Simulation summary

crystal; space group; method; result
Ni9Zn2Al; P4/mmm; r²SCAN; "modulus of elasticity in shear 84.5 GPa; E 222 GPa; Poisson ratio 0.31; ρ_calc 8.63 g/cc; hydrostatic bulk modulus 196 GPa; A^U 1.8"
CaCuZnGa2; I-4m2; r²SCAN; "modulus of elasticity in shear 28.1 GPa; E 74.7 GPa; Poisson ratio 0.33; ρ_calc 5.64 g/cc; hydrostatic bulk modulus 71.7 GPa; A^U 0.40"
La2Ni3InSi4; P-4m2; r²SCAN; "modulus of elasticity in shear 63.5 GPa; E 162 GPa; Poisson ratio 0.27; ρ_calc 6.51 g/cc; hydrostatic bulk modulus 118 GPa; A^U 0.13"
ordered LaCu2Ga1.5Al0.5; P-4m2; r²SCAN; "modulus of elasticity in shear 39.7 GPa; E 104 GPa; Poisson ratio 0.31; ρ_calc 6.94 g/cc; hydrostatic bulk modulus 92.6 GPa; A^U 0.56"
ordered MnAs0.25P0.75; Pmm2; r²SCAN; "modulus of elasticity in shear 54.0 GPa; E 128 GPa; Poisson ratio 0.19; ρ_calc 5.36 g/cc; hydrostatic bulk modulus 67.7 GPa"
4H-Ba0.5Sr0.5MnO3; -; r2SCAN+U; "modulus of elasticity in shear 86.7 GPa; E 215 GPa; Poisson ratio 0.24; ρ_calc 5.86 g/cc; hydrostatic bulk modulus 137 GPa; A^U 0.13"
Ta2CoB2; P4/mbm; GGA-PBEsol; "modulus of elasticity in shear 164.3 GPa; E 414 GPa"
Li2Lu3HfTa2O11N; P1; r²SCAN; "modulus of elasticity in shear 70 GPa; E 182 GPa"
SrWO4; P2_1/c; r2SCAN+rVV10; "modulus of elasticity in shear 24 GPa; E 63 GPa"
SrAu4Al2; I4/mmm; r²SCAN; "modulus of elasticity in shear 28.4 GPa; E 78.2 GPa; Poisson ratio 0.38; ρ_calc 11.6 g/cc; hydrostatic bulk modulus 106 GPa; A^U 1.3"
β-SrSi2; I4_1/amd; r²SCAN; "modulus of elasticity in shear 42 GPa; E 101 GPa"
Cu2MgSiSe4; I-42m; r2SCAN+rVV10; "modulus of elasticity in shear 26 GPa; E 69 GPa"
trirutile CoSb2O6; -; r2SCAN+U; "modulus of elasticity in shear 98.4 GPa; E 254 GPa; Poisson ratio 0.29; ρ_calc 6.50 g/cc; hydrostatic bulk modulus 196 GPa; A^U 1.3"
Ca2NiRhO6; C2/m; r2SCAN+U; "modulus of elasticity in shear 48.5 GPa; E 131 GPa; Poisson ratio 0.35; ρ_calc 4.99 g/cc; hydrostatic bulk modulus 148 GPa; A^U 1.5"
Fe8Co7B2; P4/mbm; r²SCAN; "modulus of elasticity in shear 104 GPa; E 266 GPa"
TiRh4In3; I4/mmm; r²SCAN; "modulus of elasticity in shear 72.0 GPa; E 191 GPa; Poisson ratio 0.32; ρ_calc 10.4 g/cc; hydrostatic bulk modulus 181 GPa; A^U 0.77"
YNiAl3; Pnma; r²SCAN; "modulus of elasticity in shear 66.2 GPa; E 163 GPa; Poisson ratio 0.23; ρ_calc 4.38 g/cc; hydrostatic bulk modulus 101 GPa; A^U 0.26"
LuSc4RhPd3Cu; P4/nmm; r²SCAN; "modulus of elasticity in shear 34 GPa; E 92 GPa"
Zr4ON; C2/c; r²SCAN; "modulus of elasticity in shear 48.3 GPa; E 131 GPa; Poisson ratio 0.36; ρ_calc 6.78 g/cc; hydrostatic bulk modulus 153 GPa; A^U 3.0"
Sc2Mn3Ir; C2/m; r²SCAN; "modulus of elasticity in shear 67 GPa; E 166 GPa"
WFePt4; P4/mmm; r²SCAN; "modulus of elasticity in shear 98.5 GPa; E 262 GPa; Poisson ratio 0.33; ρ_calc 19 g/cc; hydrostatic bulk modulus 255 GPa; A^U 0.45"
Ca5Ag4Zn; P4/mmm; r²SCAN; "modulus of elasticity in shear 15.2 GPa; E 40.3 GPa; Poisson ratio 0.33; ρ_calc 4.65 g/cc; hydrostatic bulk modulus 39.6 GPa; A^U 0.33"
Ca2NiAl4Sn2; I4/mmm; r²SCAN; "modulus of elasticity in shear 41 GPa; E 101 GPa"
AuInSb2; P2/m; r2SCAN+rVV10; "modulus of elasticity in shear 14.9 GPa; E 40.3 GPa; Poisson ratio 0.36; ρ_calc 8.87 g/cc; hydrostatic bulk modulus 42.0 GPa; A^U 10"
Zr8Al; I4/mmm; r²SCAN; "modulus of elasticity in shear 40 GPa; E 104 GPa"
HoSb; Fm-3m; r2SCAN+rVV10; "modulus of elasticity in shear 43.5 GPa; E 108 GPa; Poisson ratio 0.24; ρ_calc 8.26 g/cc; hydrostatic bulk modulus 68.4 GPa; A^U 1.2"
Ta3Mo2Os; Cmmm; r²SCAN; "modulus of elasticity in shear 124 GPa; E 321 GPa"
HfCoSi; Pnma; r²SCAN; "modulus of elasticity in shear 106 GPa; E 265 GPa"
K2BaMo2O8; R3m; r2SCAN+rVV10; "modulus of elasticity in shear 22 GPa; E 58 GPa"
Y3Ir2In4; P-6; r²SCAN; "modulus of elasticity in shear 41.8 GPa; E 109 GPa; Poisson ratio 0.31; ρ_calc 9.08 g/cc; hydrostatic bulk modulus 94.0 GPa; A^U 0.78"
AlMo4S8; R3m; r²SCAN; "modulus of elasticity in shear 54.7 GPa; E 138 GPa; Poisson ratio 0.27; ρ_calc 4.73 g/cc; hydrostatic bulk modulus 98.3 GPa; A^U 0.10"
LaPdSi2; Cmcm; r²SCAN; "modulus of elasticity in shear 54.9 GPa; E 141 GPa; Poisson ratio 0.29; ρ_calc 6.35 g/cc; hydrostatic bulk modulus 110 GPa; A^U 0.16"